Calculated properties

Task: estimate the PBEsol result for Al$_5$Cu$_4$Ru in P4/m.
Answer: lowest optical phonon at the zone centre (negative if imaginary) 100.2 cm⁻¹, resistivity from phonons at 300 K (in the basal plane) 13.21 μΩ cm, resistivity from phonons at 300 K (along c) 11.95 μΩ cm, electron-phonon coupling constant λ 0.228 and electrons' mean free path at 300 K 17.48 nm

Task: estimate the r2SCAN result for gamma-Ni$_2$SiO$_4$ (-1.5% (111) biaxial strain).
Answer: lowest optical phonon at the zone centre (negative if imaginary) 171.1 cm⁻¹

Task: estimate the rVV10 result for CBr$_2$Te$_4$ in Pna2$_1$.
Answer: lowest optical phonon at the zone centre (negative if imaginary) 11.50 cm⁻¹

Task: estimate the r2SCAN result for ordered Ga$_{0.25}$In$_{0.75}$P in Pmn2$_1$.
Answer: lowest optical phonon at the zone centre (negative if imaginary) 55.64 cm⁻¹

Q: What does PET-OMAD-S (machine-learned potential) give for GaAg$_5$Ca in I-4m2?
A: The lowest optical phonon at the zone centre (negative if imaginary) is 44.27 cm⁻¹.

Q: What does r2SCAN give for Au$_2$Ni$_4$MnMgN$_2$ in I4/mmm (-1% (100) biaxial strain) (remark: not the ground state)?
A: The lowest optical phonon at the zone centre (negative if imaginary) is 71.52 cm⁻¹.

Task: estimate the PBEsol result for ordered Mg$_{0.75}$Zn$_{0.25}$Pt in I4/mmm.
Answer: lowest optical phonon at the zone centre (negative if imaginary) 79.13 cm⁻¹

Q: What does LDA give for wurtzite SiGe in P63mc (+1.2% shear strain between [11-20] and [0001])?
A: The lowest optical phonon at the zone centre (negative if imaginary) is 66.50 cm⁻¹.